Simulation summary

- CoK2O3 [C2/m]: DFT (r2SCAN) total magnetic moment per formula unit 0.00 μB
- Mn5GeSi2 [Cmcm]: DFT (r2SCAN) total magnetic moment per formula unit 14.3 μB
- NiMnAs [Cmc21]: DFT (r2SCAN) total magnetic moment per formula unit 4.02 μB
- Co4SiGe [Pmn21]: DFT (LDA) total magnetic moment per formula unit 0.77 μB
- Ni2Mn3Y [P6/mmm]: DFT (r2SCAN) (remark: the magnetic order is undecided) total magnetic moment per formula unit 3.29 μB
- Al4OsMn [P4/mmm]: DFT-PBE (remark: other calculations of this phase find no net moment) total magnetic moment per formula unit 1.99 μB
- YCo5 [P6/mmm]: DFT-PBEsol total magnetic moment per formula unit 6.82 μB
- Ti3BaN4 [P4/nmm]: DFT (r2SCAN) total magnetic moment per formula unit 0.00 μB